(10-10)-oriented trigonal NiRh2 surface [P-3m1], 4.6 Å thick film by PBEsol => average nearest-neighbor distance 2.406 angstrom, slab thickness between the outermost nuclei 3.523 angstrom, minimum interatomic distance 2.315 angstrom